Simulation summary

r2SCAN meta-GGA gives orthorhombic ZnLa3Ge3 (Imm2, #44) a unit-cell volume (Z = 2) of 356.3 Å³ and a volume per atom of 25.45 Å³.
r2SCAN meta-GGA predicts that tetragonal InRhFeHf (P-42m, #111) has a conventional cell volume (Z = 4) of 251.4 Å³ and a volume per atom of 15.71 Å³.
r2SCAN+rVV10 gives Ba4Pb3 (I-43d) a volume of the conventional unit cell of 1181 Å³ and a number of atoms in the cell of 28.
r2SCAN meta-GGA predicts that monoclinic SrSe2 (C2/c, #15) has a unit cell volume of 352.7 Å³ and a number of atoms in the cell of 12.
r2SCAN meta-GGA predicts that MoIr4Rh2Ga (P4/mmm) has a cell volume V (Z = 1) of 113.2 Å³.
r2SCAN meta-GGA gives Sc4AsSe3 (I4/mmm) a conventional cell volume (16 atoms) of 326.7 Å³.
r2SCAN+rVV10 gives corundum-type Mg4Ta2O9 (P-3c1) a volume of the conventional unit cell of 320.4 Å³ and a number of atoms in the cell of 30.
GGA-PBE predicts that monoclinic Al2In2AsPSb2 (Pm, #6) has a unit-cell volume of 232.4 Å³, a number of atoms in the cell of 8 and a volume per atom of 29.05 Å³.
r2SCAN+rVV10 predicts that tetragonal SnV8 (I4/mmm, #139) has a conventional cell volume of 253.8 Å³ and a number of formula units Z of 2.
r2SCAN+D3(BJ)-ATM gives hexagonal InCaAsO (P6_3mc, #186) a cell volume V (Z = 2) of 168.1 Å³ and a volume per atom of 21.02 Å³.
RPBE+D3 predicts that cubic zinc monosulfide has a unit-cell volume of 156.7 Å³ and a number of atoms in the cell of 8.
DFT-LDA gives orthorhombic SnMgKRbTe4 (I222, #23) a volume of the conventional unit cell (16 atoms) of 519.2 Å³.